Simulation summary

When HfWCN (P3m1) is calculated with r²SCAN, the unit cell volume is 44.71 Å³ and the number of formula units Z is 1.

We ran r²SCAN on NaLi2KI4 (I-42m) and found that its unit cell volume is 668.9 Å³ and its number of formula units Z is 2.

When Pd2GeSi (Pmn21) is calculated with PET-OMat-S (machine-learned potential), the unit cell volume is 126.7 Å³, the number of formula units Z is 2 and the volume per atom is 15.84 Å³.

When MnSnO3 (C2/c) is calculated with r²SCAN+U, the unit cell volume (40 atoms) is 529.6 Å³ and the volume per atom is 13.24 Å³.